Calculated properties

Within DFT-r2SCAN, Hf2RhGa3 (Cm) is found to have a cell volume of 202.3 Å³ and a number of formula units Z of 2.
Ba2LaPuO6 (P21/c) was studied in r2SCAN+U, where its unit cell volume (Z = 2) equals 348.4 Å³ and its volume per atom equals 17.42 Å³.
La2IrPdP2O2 (P-4m2) was studied in DFT-r2SCAN, where its unit-cell volume equals 142.4 Å³ and its number of atoms in the cell equals 8.
Within rigid-ion Morse (force field), Mg2GeSi2O8 (C2/m) is found to have a volume of the unit cell of 271.9 Å³, a number of formula units Z of 2 and a volume per atom of 10.46 Å³.